{"formula": "monoclinic Fe3TcO8", "sg": "C2, No. 5", "case": "(20-1) slab", "xc": "DFT (r2SCAN)", "surface energy [J/m²]": 0.4}
{"formula": "tetragonal ZnSiSb2", "sg": "I-42d, No. 122", "case": "(110) slab, 8.5 Å thin film", "xc": "hybrid DFT (HSE06)", "remark": "doubtful: it includes the strain energy of another functional's geometry", "surface energy [J/m²]": 0.6}
{"formula": "Hf2CN", "sg": "I41/amd", "case": "(001) surface", "xc": "DFT (r2SCAN)", "surface energy [J/m²]": 1.8}
{"formula": "Hf2Ga3", "sg": "Fdd2", "case": "(010) surface, ending in half a plane of Ga over Hf", "xc": "DFT (r2SCAN)", "surface energy [J/m²]": 1.9}
{"formula": "NdNiPt2Si", "sg": "P4mm", "case": "(101) surface, no spin", "xc": "DFT (r2SCAN)", "surface energy [J/m²]": 1.7}
{"formula": "orthorhombic MgHN", "sg": "Ama2, No. 40", "case": "(110) slab, 8.8 Å thin film", "xc": "rev-vdW-DF2", "remark": "doubtful: it includes the strain energy of another functional's geometry", "surface energy [J/m²]": 1.2}
{"formula": "monoclinic Ni5O6", "sg": "C2/m, No. 12", "case": "(110) slab, O termination above Ni", "xc": "DFT (r2SCAN)", "surface energy [J/m²]": 1.4}
{"formula": "Ni2InO4", "sg": "Fd-3m", "case": "(311) surface", "xc": "DFT (r2SCAN)", "surface energy [J/m²]": 1.2}
{"formula": "W3Mo", "sg": "Fm-3m", "case": "(111) surface", "xc": "DFT (r2SCAN)", "surface energy [J/m²]": 3.6}
{"formula": "rhombohedral In7Te10", "sg": "R32, No. 155", "case": "(10-10) slab", "xc": "DFT (r2SCAN)", "remark": "perhaps lowered by a distortion", "surface energy [J/m²]": 0.2}
{"formula": "α-Ca3Al2N4", "case": "(100) slab, Ca termination above N", "xc": "DFT (r2SCAN)", "surface energy [J/m²]": 1.1}
{"formula": "monoclinic Ba5LaO6", "sg": "C2/m, No. 12", "case": "(001) slab, half a layer of Ba termination above 3 O", "xc": "DFT (r2SCAN)", "surface energy [J/m²]": 0.5}